First-principles data

nickel palladium selenide (Ni2PdSe6) (C2/m)
functional: r2SCAN+rVV10
C11: 66.7 GPa
C12: 52.3 GPa
C13: 51.3 GPa
C22: 161 GPa
C23: 45.3 GPa
C33: 131 GPa

Ho2O2(SO4) (C2/c)
functional: r²SCAN
C46: -0.9 GPa

Ni-Pt-Ga compound Ni2PtGa (P4/mmm)
functional: r²SCAN
C11: 294 GPa
C12: 182 GPa
C13: 166 GPa
C33: 293 GPa
C44: 125 GPa
C66: 110 GPa

scandium nickel germanide (Sc2NiGe3) (Cm)
functional: r²SCAN
C44: 48.0 GPa
C55: 43.3 GPa
C66: 49.2 GPa
C15: -13.5 GPa
C25: 7.9 GPa
C35: -1.1 GPa